First-principles data

[r2SCAN+rVV10] Gd2MgSe4 [Fd-3m, no. 227]: electric field gradient asymmetry η at the selenium nucleus = 0.00